Computed values

Ag2BiGeS4 (Pmn21)
functional: r²SCAN+rVV10
distance between the nearest germanium and sulfur atoms: 2.22 Å
distance between the nearest silver and sulfur atoms: 2.51 Å
distance between the nearest bismuth and sulfur atoms: 2.63 Å